Calculated properties

With hybrid DFT (HSE06), we obtain for Sc on Ce's site next to a vacancy of O in ceria (CeO2) (Fm-3m) an E(2+/+) - E_VBM of 0.69 eV and an E_CBM - E(2+/+) of 2.83 eV.

With r2SCAN with HSE06 band edges, we obtain for a substitutional N impurity at the O site in orthorhombic ordered Mg0.75Zn0.25O (Pmmm) (2s site at (0.5, 0, 0.24)) an E(0/−) - E_VBM of 1.84 eV and an E_CBM - E(0/−) of 3.04 eV.

With hybrid DFT (HSE06), we obtain for a substitutional Al impurity at the Ti site in orthorhombic Ca2TiO4 (Pnma) (remark: further charges may be stable) an E(+/0) - E_VBM of 0.78 eV, an E_CBM - E(+/0) of 5.05 eV, an E(0/−) - E_VBM of 1.32 eV and an E_CBM - E(0/−) of 4.51 eV.

With DFT (r2SCAN), we obtain for O on the N site in melt-quenched amorphous Hf2Si2N2O5 (mean across sites) (remark: the same calculation in HSE06 failed its lab check in oxides; a learned potential made the glass) an E(+/0) - E_VBM of 2.88 eV, an E(0/−) - E_VBM of 3.02 eV and an E(+/−) - E_VBM of 2.95 eV.

Calculations on a substitutional Al impurity at the Mg site in monoclinic SrLaMgTaO6 (Pc) with DD-RSH-CAM (remark: further charges may be stable) yield an E(+/0) - E_VBM of 6.07 eV and an E_CBM - E(+/0) of 1.12 eV.

Calculations on a substitutional Al impurity at the Sn site in orthorhombic Cu2CdSnSe2S2 (Fmm2) with hybrid DFT (HSE06) yield an E(0/−) - E_VBM of 0.05 eV and an E_CBM - E(0/−) of 0.81 eV.

Calculations on Mg on Cu's site in KBi2CuS4 (Cmc21) with hybrid DFT (HSE06) yield an E(+/0) - E_VBM of 1.50 eV and an E_CBM - E(+/0) of 0.00 eV.

With r2SCAN with HSE06 band edges, we obtain for a substitutional Sm impurity at the Sr site in orthorhombic Sr7GeN6 (Pbcn) (Wyckoff position 8d at (0.2, 0.39, 0.12)) (remark: 4f levels left out) an E(+/0) - E_VBM of 2.14 eV and an E_CBM - E(+/0) of 0.01 eV.

Calculations on Sb at a substitutional site in type-II clathrate Ge (Wyckoff 32e, x = 0.22, y = 0.22, z = 0.22) with r2SCAN with HSE06 band edges (remark: further charges may be stable) yield an E(+/0) - E_VBM of 1.40 eV and an E_CBM - E(+/0) of 0.02 eV. In the lab, Ge (phase not stated) shows a defect level below the conduction band of 9.6 meV (for Sb, 9 K, donor, optical absorption).

With r2SCAN with HSE06 band edges, we obtain for a substitutional N impurity at the S site in monoclinic Cu2HgSiTe2S2 (C2) an E(0/−) - E_VBM of 0.02 eV and an E_CBM - E(0/−) of 0.99 eV.

Calculations on O vacancy in Tm4O4(BO3)Cl (P21/c) (site 4e at 0.08 0.62 0.59) with hybrid DFT (HSE06) (remark: further charges may be stable; 4f levels left out) yield an E(2+/+) - E_VBM of 4.01 eV, an E_CBM - E(2+/+) of 2.53 eV, an E(+/0) - E_VBM of 4.53 eV, an E_CBM - E(+/0) of 2.00 eV, an E(0/−) - E_VBM of 5.81 eV and an E_CBM - E(0/−) of 0.73 eV.

Calculations on the complex formed by a substitutional Sn impurity at the In site and a vacancy on the In sublattice in InP with hybrid DFT (HSE06) (remark: Sn_In–v_In(+1) can rearrange into a lower defect; Sn_In–v_In(0) can rearrange into a lower defect; Sn_In–v_In can rearrange into a lower defect) yield an E(+/0) - E_VBM of 0.15 eV and an E_CBM - E(+/0) of 1.20 eV.

Calculations on Ho on Ag's site in Ag3Cu3P2S8 (P1) (site 1a at 0.48 0.3 0.49) with hybrid DFT (HSE06) (remark: further charges may be stable; 4f levels left out) yield an E(2+/0) - E_VBM of 1.21 eV, an E_CBM - E(2+/0) of 1.12 eV, an E(0/2−) - E_VBM of 2.18 eV and an E_CBM - E(0/2−) of 0.16 eV.

With r2SCAN with HSE06 band edges, we obtain for Hf on Ba's site in Ba2HfTiO6 (P4mm) (remark: further charges may be stable) an E(2+/+) - E_VBM of 3.56 eV.

With hybrid DFT (HSE06), we obtain for the complex formed by a vacancy on the C sublattice and H in an interstitial position in 3C-SiC (F-43m) (remark: the atom fills the vacancy) an E(3+/+) - E_VBM of 0.90 eV and an E_CBM - E(3+/+) of 1.32 eV.

Calculations on a substitutional Al impurity at the Ti site in orthorhombic TiGeO4 (Cmmm) with r2SCAN with HSE06 band edges (remark: further charges may be stable) yield an E(0/−) - E_VBM of 0.41 eV and an E_CBM - E(0/−) of 2.49 eV.